Simulation summary

Within r2SCAN meta-GGA, Hf2ZrNiPt2Al3 in Amm2 is found to have a theoretical electronic band gap of 0.00 eV.
monoclinic Ga₂FeCl₈ in #15 was studied in r2SCAN+U+rVV10, where its V/N equals 25.1 Å³/atom.
tetragonal Ru₃VSi₂ in #123 was studied in DFT-LDA, where its density of electronic states g(E) within roughly 0.4 eV on either side of the Fermi level equals 0.544 states/eV per atom, its electron spin polarization in an energy window around EF equals 4.21 % and its largest on-site spin moment equals 0.281 Bohr magnetons.
Within rev-vdW-DF2, a substitutional Cd impurity at the Ag site (Cd_Ag) in rhombohedral Ag₂PdMg₄ in #166 (1 in 8) is found to have a density of electronic states g(E) within roughly 0.4 eV on either side of the Fermi level of 0.305 states/eV per atom.
orthorhombic TlNa₂Cl₅ in #63 was studied in r2SCAN+rVV10, where its Tl 6s electron count per atom (filled states) equals 1.0, its normalized first moment of the occupied Tl 6s projected density of states about the VBM equals -5.79 eV, its Tl 6p electron count per atom (filled states) equals 1.3, its Cl 3p electron count per atom (filled states) equals 5.5 and its normalized first moment of the occupied Cl 3p projected density of states about the VBM equals -1.34 eV.
Within r2SCAN meta-GGA, Ca3Au2As in P-3m1 is found to have a C11 of 91.6 GPa, a C12 of 40.9 GPa, a C13 of 35.7 GPa, a C33 of 62.5 GPa, a C44 of 24.1 GPa and a C14 of -0.4 GPa.
trigonal Ir₂La₃ in #164 was studied in r2SCAN meta-GGA, where its formation energy equals -0.71 eV atom⁻¹.
orthorhombic PH₃ in #40 was studied in rev-vdW-DF2 (remark: doubtful), where its V/N equals 13.9 Å³/atom.
Within HSE06 with spin-orbit coupling where it matters, at 300 K, tetragonal Ga₃CuAs₂Se₂ in #115 is found to have an electron density-of-states effective mass (HSE06) of 0.08 m0.
The (0001) surface of YCuAl in P-62m (ending in Cu2Al3 over Y3Cu) was studied in r2SCAN meta-GGA, where its work function φ equals 4.39 eV.
hexagonal GaZn₂Sr₄Si₅ in #187 was studied in r2SCAN meta-GGA, where its Drude plasma energy ħΩ_p equals 3.75 eV, its root-mean-square Fermi velocity equals 6.08 ×10⁵ m/s, its product of electrical resistivity ρ and carrier mean free path λ equals 23.0 ×10⁻¹⁶ Ω m², its smallest intraband plasma frequency equals 0.30 eV, its largest principal plasma frequency equals 4.58 eV and its ρλ along the most favorable axis equals 15.4 ×10⁻¹⁶ Ω m².
Zn2Ge2P2SbAs in P1 (+2.4% biaxial strain in the (001) plane, other dimensions held) was studied in MACE-MPA-0+D3(BJ) (machine-learned potential), where its lowest ω_opt(Γ) (< 0 if imaginary) equals 69.28 cm⁻¹.
triclinic MoCu₃O₆ in #2 was studied in r2SCAN meta-GGA, where its V/N equals 11.7 Å³/atom.
Within PET-OMAD-S (machine-learned potential), monoclinic Sn₂CdPbSe₄ in #10 (+1.6% biaxial strain in the (001) plane, other dimensions held) (remark: without LO-TO splitting) is found to have a highest Γ-point phonon frequency of 141 cm⁻¹.
Cr on Cu's site in CuAuGa2O4 in P-6m2 was studied in r2SCAN with HSE06 band edges, where its unpaired electron number in the q = +1 state equals 4 and its unpaired electron number in the q = 0 state equals 5.
Pt2Mo-type Ni₂Mo (-1.5% biaxial strain in the (001) plane) was studied in HSE06 hybrid DFT, where its lowest ω_opt(Γ) (< 0 if imaginary) equals 167.1 cm⁻¹.
Within r2SCAN shifted to the HSE06 gap, rhombohedral InAg₃F₆ in #167 is found to have a n⊥c (λ = 589 nm) of 1.65 and an index of refraction for c-polarized light (589 nm) of 1.64.
La4PdO7 in C2/m was studied in r2SCAN meta-GGA, where its C46 equals -20.2 GPa.
Rb2PdS2 in Cmc21 was studied in PET-OMat-S (machine-learned potential), where its formation energy equals -0.88 eV atom⁻¹.
trigonal PtZrSe₂Te₂ in #156 was studied in HSE06+D3(BJ), where its V/N equals 23.5 Å³/atom.
Within r2SCAN+rVV10, amorphous Si31As19Se37Te13 (remark: a learned potential made the glass; this method failed its lab check; its conductivities tend to be low) is found to have an Allen-Feldman thermal conductivity at 300 K of 0.149 W/m·K and an α(300 K) of 0.121 mm²/s.
monoclinic TiSc₂SrS₆ in #8 (no spin) was studied in r2SCAN meta-GGA, where its density equals 3.28 g/cc and its atomisation energy per atom equals 5.21 eV atom⁻¹.
Within r2SCAN meta-GGA, monoclinic Zn₃TeO₆ in #14 is found to have a valence-band hole effective mass at an angle of 8° to the reciprocal axis c* of 3.9 m0, a b-axis hole mass mh,b of 4.2 m0 and a hole effective mass at 8° from the a axis of 4.3 m0.
tetragonal RuCaO₄ in #88 (+1% biaxial strain in the (001) plane) was studied in HSE06 hybrid DFT, where its lowest ω_opt(Γ) (< 0 if imaginary) equals 95.60 cm⁻¹.
rock-salt BaO in #225 was studied in r2SCAN0, where its isotropic shear modulus equals 38.7 GPa, its tensile modulus (isotropic) equals 100 GPa, its ν_iso equals 0.291, its elastic stiffness constant C11 equals 137 GPa, its elastic stiffness constant C12 equals 50.9 GPa and its elastic stiffness constant C13 equals 50.9 GPa. In the lab, it shows a shear modulus of 35.37 GPa (rock salt, 298 K, adiabatic, Hill average of single-crystal constants, ultrasonic pulse), a Poisson's ratio of 0.282 (rock salt, 280 K, adiabatic, Hill average of single-crystal constants, ultrasonic pulse), a C11 of 125.7 GPa (single crystal, 293 K, ultrasonic) and a C12 of 50 GPa.
cubic PuGe₃ in #221 was studied in r2SCAN meta-GGA (remark: not the ground state), where its V/N equals 19.5 Å³/atom.
tetragonal Al₂AuTi₃ in #123 was studied in r2SCAN meta-GGA, where its magnetic moment equals 0.00 μB/atom.
Within r2SCAN meta-GGA, cubic W₄NbZr in #216 is found to have a real dielectric function ε1(633 nm) of 13 and an imaginary part of the dielectric function at 633 nm of 33.
Within derived from a search for surface states (r2SCAN), cubic RhSbSe in #198 is found to have a fraction of the bulk semilocal band gap retained at the surface of 41 %.
Within TASK, hexagonal ZrSSe in #186 is found to have a harmonic mean of the directional hole effective masses of 0.415 m0.
ML WSi₂N₄/ZrSiS was studied in r2SCAN+rVV10, where its unrelaxed separation energy per unit area equals 0.313 J/m2, its vertical distance between the monolayer and the surface equals 3.27 Å, its WF of the contact equals 4.84 eV and its sheet-induced vacuum level shift equals -0.0860 eV.
Within r2SCAN+U, monoclinic V₂MnAgO₇ in #5 is found to have a B/G of 2.82, a vl of 5.35 km s⁻¹, a transverse sound velocity of 2.63 km s⁻¹, a Debye-averaged speed of sound of 2.95 km s⁻¹, a θ_Debye of 373 K and a minimum phonon thermal conductivity of 1.1 W/m·K.